DFT results

## IrNiCu9Al [P3m1]
GGA-PBEsol results
unit cell volume: 141.8 Å³
number of atoms in the cell: 12
volume per atom: 11.81 Å³